- PdGaAl (I4mm): r²SCAN energy above hull 115 meV/atom, cohesive energy 4.01 eV/atom, states at Fermi level 0.22 per eV per atom, unenhanced Sommerfeld coefficient 1.56 mJ/(mol K²), density 7.51 g/cm³
- Y3Rh7Pd2 (R-3m): r²SCAN energy above hull 29 meV/atom, cohesive energy 5.52 eV/atom, states at Fermi level 0.73 per eV per atom, unenhanced Sommerfeld coefficient 20.5 mJ/(mol K²), density 9.61 g/cm³